First-principles data

1. P63/mmc Mg(10-11) on Fm-3m Co2MnSn(110), fit 2: r2SCAN+rVV10 W$_{sep}$ 2.07 J m⁻², shortest interatomic distance across the interface 2.51 Å, contact potential difference V$_{CPD}$ -0.679 eV
2. film of titanium monosilicide (110) (Pnma) on tungsten diselenide (0001) (P6$_{3}$/mmc): r2SCAN+rVV10 (remark: this method failed a lab check: work of separation) W$_{sep}$ 0.582 J m⁻²
3. film of NdGa$_{2}$(10-11) (P6/mmm) on copper(110) (Fm-3m), fit 4: r2SCAN+rVV10 W$_{sep}$ 2.46 J m⁻², shortest interatomic distance across the interface 2.33 Å, contact potential difference V$_{CPD}$ -0.596 eV
4. film of hafnium oxide (111) (Fm-3m) on praseodymium oxysulfide (0001) (P-3m1): r2SCAN+rVV10 W$_{sep}$ 1.00 J m⁻², shortest interatomic distance across the interface 2.08 Å, interfacial dipole shift 0.91 eV
5. film of TiTc(110) (Pm-3m) on copper germanium sulfide (010) (Cc): r2SCAN+rVV10 (remark: this method failed a lab check: work of separation) W$_{sep}$ 3.12 J m⁻²
6. film of neodymium monotelluride (100) (Fm-3m) on vanadium aluminum carbide (0001) (P6$_{3}$/mmc), fit 2: r2SCAN+rVV10 W$_{sep}$ 2.34 J m⁻², shortest interatomic distance across the interface 2.68 Å, contact potential difference V$_{CPD}$ -1.89 eV
7. film of silver(110) (Fm-3m) on Ba$_{3}$As$_{14}$(010) (P2$_{1}$/c): r2SCAN+rVV10 (remark: this method failed a lab check: work of separation) W$_{sep}$ 0.926 J m⁻²
8. Fm-3m RbCl(110) on P-3m1 SnS2(0001), fit 2: r2SCAN+rVV10 W$_{sep}$ 0.206 J m⁻², shortest interatomic distance across the interface 3.48 Å, interfacial dipole shift -0.228 eV
9. film of cobalt monosilicide (111) (P2$_{1}$3) on nickel monosilicide (011) (Pnma): r2SCAN+rVV10 W$_{sep}$ 3.67 J m⁻², shortest interatomic distance across the interface 2.17 Å, contact potential difference V$_{CPD}$ 0.320 eV
10. film of hafnium carbide (100) (Fm-3m) on yttrium disilicide (103) (I4$_{1}$/amd): r2SCAN+rVV10 W$_{sep}$ 1.96 J m⁻², shortest interatomic distance across the interface 1.85 Å, contact potential difference V$_{CPD}$ -0.05 eV
11. P63/mmc Ti2AlC(0001) on P-3m1 MgBr2(0001): r2SCAN+rVV10 (remark: this method failed a lab check: work of separation) W$_{sep}$ 0.176 J m⁻²
12. film of cadmium sulfide (110) (F-43m) on InGaP$_{2}$(100) (P-4m2) [zincblende (110)]: r2SCAN+rVV10 W$_{sep}$ 1.50 J m⁻², shortest interatomic distance across the interface 2.35 Å, potential step due to the interface dipole -0.12 eV
13. film of hafnium oxide (101) (P4$_{2}$/nmc) on Ge$_{2}$As$_{2}$Te$_{5}$(0001) (P-3m1): r2SCAN+rVV10 W$_{sep}$ 0.35 J m⁻², shortest interatomic distance across the interface 3.05 Å, interfacial dipole shift 0.72 eV
14. film of barium peroxide (001) (I4/mmm) on lead titanate (100) (Pm-3m): r2SCAN+rVV10 W$_{sep}$ 1.77 J m⁻², shortest interatomic distance across the interface 2.01 Å, interfacial dipole shift -0.55 eV
15. film of palladium(111) (Fm-3m) on aluminum(111) (Fm-3m), fit 2: r2SCAN+rVV10 W$_{sep}$ 4.56 J m⁻², shortest interatomic distance across the interface 2.30 Å, contact potential difference V$_{CPD}$ 1.15 eV
16. film of zinc cyanamide (100) (I-42d) on silicon disulfide (110) (Ibam): r2SCAN+rVV10 W$_{sep}$ 0.17 J m⁻², shortest interatomic distance across the interface 2.63 Å
17. film of NbRu(101) (P4/mmm) on zirconia(111) (Fm-3m): r2SCAN+rVV10 (remark: this method failed a lab check: work of separation) W$_{sep}$ 2.21 J m⁻²
18. film of calcium telluride (100) (Fm-3m) on CaMg$_{2}$Bi$_{2}$(01-11) (P-3m1), fit 4: r2SCAN+rVV10 W$_{sep}$ 0.266 J m⁻², shortest interatomic distance across the interface 3.19 Å, interfacial dipole shift 0.0481 eV
19. film of tungsten monoboride (001) (I4$_{1}$/amd) on tungsten disulfide (0001) (P6$_{3}$/mmc): r2SCAN+rVV10 (remark: this method failed a lab check: work of separation) W$_{sep}$ 0.65 J m⁻²
20. Ir(111) on YTaO4(010) (M′-fergusonite structure): r2SCAN+rVV10 (remark: this method failed a lab check: a work of adhesion's change between two substrates) W$_{sep}$ 0.790 J m⁻², work of adhesion (capped at twice the metal surface energy) 0.793 J m⁻², Young contact angle θ$_{Y}$ 137 degrees
21. P63/mmc Ti(0001) on P21/c Ba2TiO4(10-1): r2SCAN+rVV10 (remark: this method failed a lab check: work of separation) W$_{sep}$ 2.15 J m⁻²
22. film of BaMg$_{2}$P$_{2}$(0001) (P-3m1) on BaMg$_{2}$Bi$_{2}$(0001) (P-3m1): r2SCAN+rVV10 W$_{sep}$ 0.840 J m⁻², shortest interatomic distance across the interface 2.73 Å, interfacial dipole shift -0.660 eV
23. film of magnesium germanium arsenide (001) (I-42d) on gallium oxide (100) (C2/m): r2SCAN+rVV10 W$_{sep}$ 0.83 J m⁻², shortest interatomic distance across the interface 2.03 Å, interfacial dipole shift -0.32 eV
24. film of scandium(III) sulfide (001) (Fddd) on germanium telluride (11-20) (R3m): r2SCAN+rVV10 W$_{sep}$ 0.44 J m⁻², shortest interatomic distance across the interface 2.46 Å, interfacial dipole shift -0.04 eV